orthorhombic Sb2Te in Cmcm by PBEsol + spin-orbit coupling => superconducting gap parameter Δ 0.69 meV, superconducting gap spread 23 %, superconducting London penetration depth 37 nm, ξ 170 nm, Sommerfeld constant γ including the electron-phonon factor (1 + λ) 7.4 mJ/(K² mol of formula units), total density of states at EF (spin up + spin down) 0.56 per eV per atom
glassy SiO2-CaO (molar ratio 85:15) by r2SCAN+rVV10 (remark: a learned potential made the glass; this method failed its lab check; its conductivities tend to be low) => thermal conductivity at 100 K from Allen-Feldman theory 0.456 W/m-K, thermal conductivity at 150 K from Allen-Feldman theory 0.626 W/m-K, thermal conductivity at 200 K from Allen-Feldman theory 0.743 W/m-K, thermal conductivity at 250 K from Allen-Feldman theory 0.827 W/m-K, thermal conductivity at 400 K from Allen-Feldman theory 0.977 W/m-K, thermal conductivity at 500 K from Allen-Feldman theory 1.03 W/m-K